We ran GGA-PBE on Nb4Ta2CN2 (C2) and found that its volume of the unit cell is 246.4 Å³ and its number of formula units Z is 2.